* C28H26Mn2N4O10 (P-1, no. 2): r2SCAN+rVV10 electrons per atom (filled shells, C 2p) 2.5, band centre from the valence band top (filled shells, C 2p) -6.18 eV, electrons per atom (filled shells, O 2p) 4.8, band centre from the valence band top (filled shells, O 2p) -4.69 eV
* NaSn(BF4)F2 (P1, no. 1): r2SCAN energy above hull 48 meV/atom, cohesive energy 4.63 eV/atom, density 3.60 g/cm³, formation energy with spin-orbit coupling -2.869 eV/atom
* lanthanum nickel nitride La4Ni2N (C2/m, no. 12): r2SCAN states at the Fermi level per eV per atom of its element (La 5d) 0.92, states at the Fermi level per eV per atom of its element (La 4f) 0.086, states at the Fermi level per eV per atom of its element (Ni 3d) 0.39, states at the Fermi level per eV per atom of its element (N 2p) 0.14
* Ca3MgAg4 intermetallic (P4/mmm, no. 123): r2SCAN (remark: metallic, and in good metals electrons carry most of the heat) bulk over shear modulus 2.66, longitudinal sound speed 3.65 km/s, transverse sound speed 1.83 km/s, mean sound speed 2.05 km/s, Debye temperature 213 K, minimum lattice thermal conductivity 0.50 W/(m K)
* copper magnesium indium telluride CuMgInTe3 (Cm, no. 8), CB electrons: HSE06 + SOC Seebeck coefficient at 600 K (doping 1e+18 per cm³) -402 μV/K, Seebeck coefficient at 600 K (doping 1e+19 per cm³) -234 μV/K, Seebeck coefficient at 600 K (doping 1e+20 per cm³) -127 μV/K
* magnesium zinc molybdenum nitride Mg2ZnMoN4 (I-42m, no. 121): r2SCAN mean on site force constant (Mg) 175 N/m, mean on site force constant (Zn) 121 N/m, mean on site force constant (Mo) 710 N/m, mean on site force constant (N) 269 N/m
* yttrium protactinium oxide Y6PaO12 (R-3, no. 148): r2SCAN net spin moment (with spin-orbit coupling) 0.98 μB per formula unit
* CsCl-type cobalt monosilicide (Pm-3m, no. 221), under uniaxial strain of -0.5% in the [001] direction: MS0 density of states within about 0.2 eV of the Fermi level 0.125 states/eV per atom, spin polarisation near the Fermi level 42.69 %, largest spin moment on one atom 0.964 μB, energy relative to the unstrained cell 0.178 meV/atom, uniaxial stress, positive in tension -1.194 GPa
* Y3Cu3Zn8 intermetallic (Immm, no. 71): r2SCAN interband ε2 (0.5 eV) 90, interband ε2 (0.75 eV) 67, interband ε2 (1 eV) 47, interband ε2 (1.25 eV) 37, interband ε2 (1.5 eV) 27, interband ε2 (2 eV) 16
* anorpiment (As2S3) (P-1), Mg on As's site, site 2i at 0.06 0.14 0.33: r2SCAN+rVV10 with HSE06 band edges transition level above valence band (+1/-1) 0.97 eV, transition level below conduction band (+1/-1) 1.66 eV
* FrCoTiOF5 (Imma): r2SCAN+U calculated least direct gap 2.85 eV, calculated band gap with spin-orbit coupling 2.83 eV
* Ca2MgIr4P3 (P-4m2): r2SCAN resistivity times mean free path along worst axis 23.8 ×10⁻¹⁶ Ω m²
* Zr3TcZn2 intermetallic (P4/mmm, no. 123): r2SCAN nearest neighbours (Zr–Tc) 2.83 Å, nearest neighbours (Zr–Zn) 2.88 Å
* Ru3PtAl4 intermetallic (Pmmm, no. 47): HSE12s density of states within about 0.2 eV of the Fermi level 0.222 states/eV per atom
* ordered Zr0.5Ti0.5Te2 (P2/m, no. 10), (100) in-plane biaxial strain of -1.2%: HSE06+D3(BJ) lowest optical phonon at the zone centre (negative if imaginary) 73.56 cm⁻¹
* silver cadmium tin telluride Ag2CdSnTe4 (P-42m, no. 111): r2SCAN shear modulus 13 GPa, Young's modulus 35 GPa
* Ba3Ta2Se9 (P21/c): PBEsol energy of formation -1.3 eV per atom
* SnSi5C6 (P3m1, no. 156): r2SCAN+D3(BJ) volume 11 Å³ per atom
* thallium silver uranium sulfide Tl2AgUS4 (P2/m, no. 10): r2SCAN+rVV10 energy above hull 18 meV/atom, cohesive energy 4.16 eV/atom, density 7.54 g/cm³, formation energy with spin-orbit coupling -0.860 eV/atom
* VNi2 intermetallic (Cmcm, no. 63): r2SCAN+rVV10 net moment 0.2 μB per atom
* glassy Hf0.68Ta0.32Ox: r2SCAN+rVV10 (remark: a learned potential made the glass) density 9.09 g/cm³
* ScHf3Zn4 intermetallic (Pmmm, no. 47): r2SCAN resistivity times mean free path along worst axis 23.6 ×10⁻¹⁶ Ω m²
* terbium rhodium silicide TbRh2Si2 (I4/mmm, no. 139), (103)-oriented surface, outermost layer Rh, subsurface Si: r2SCAN outer atoms move out from slab middle (Rh) -0.23 Å
* ScRuB2 (Pnma): r2SCAN states at the Fermi level 0.50 per eV per atom